| formula | symmetry | system | measured | method | calculated bandgap energy [eV] |
|---|---|---|---|---|---|
| Al3B3Sb4As2 | P3m1, trigonal | -2.4% (0001) biaxial strain | - | r2SCAN+SOC | 0.00 |
| LiSc3S4 | Cmmm, orthorhombic | - | - | hybrid DFT (HSE06) | 0.00 |
| HfPbSe3Te | P3m1, trigonal | (0001) biaxial strain, ε∥ = +2.4%, ε⊥ = 0 | - | HSE06+D3(BJ) | 0.00 |
| InGa4AlP6 | P3m1, trigonal | - | - | DFT (LDA) | 1.21 |
| 8H-silicon carbide | - | - | band gap 2.86 eV (8H, indirect, exciton gap) | optB88-vdW | 1.94 |
| Na4SrHg3F12 | Im-3, cubic | - | - | hybrid DFT (HSE06) | 3.96 |
| K2LaTh5O11N | P-3m1 | - | - | hybrid DFT (HSE06) | 4.02 |
| K2Y4Cu4Se9 | C2/m, monoclinic | - | - | hybrid DFT (HSE06) | 1.58 |
| ZrTiC2 | P-3m1 | - | - | hybrid DFT (HSE06) | 0.00 |
| TiNbPd | P-3m1, trigonal | - | - | DFT (r2SCAN) | 0.00 |
| BaSeF6 | C2 | - | - | hybrid DFT (HSE06) | 5.76 |
| MgSc2ZrO6 | Ibca, orthorhombic | - | - | hybrid DFT (HSE06) | 5.28 |
| Co9Pd | Amm2 | - | - | DFT (r2SCAN) | 0.00 |
| CdHgZn2Te4(010) | Cm, monoclinic | film 8.8 angstroms in thickness | - | DFT (r2SCAN) | 1.82 |
| Ga2Zn2O5 | P-3m1, trigonal | - | - | hybrid DFT (HSE06) | 3.41 |
| InGaBP3 | P3m1, trigonal | +0.5% (0001) biaxial strain | - | DFT-PBEsol | 0.19 |